Compound, Symmetry, Theory, Remark, Magnetic moment [μB/formula unit]
Ca3VCAs2, P-6m2, DFT-r2SCAN, another spin order may be lower, 2.34
CoCu5, P2/m, DFT-r2SCAN, another spin order may be lower, 1.7